{"compound": "Mg2P2Sn", "space_group": "P-4m2", "method": "PW91", "volume of the conventional unit cell [Å³]": 107.1, "number of atoms in the cell": 5, "volume per atom [Å³]": 21.43}
{"compound": "CdGeSe2", "space_group": "P4/mmm", "method": "SevenNet-0 (machine-learned potential)", "volume of the unit cell [Å³]": 92.79, "number of formula units Z": 1, "volume per atom [Å³]": 23.20}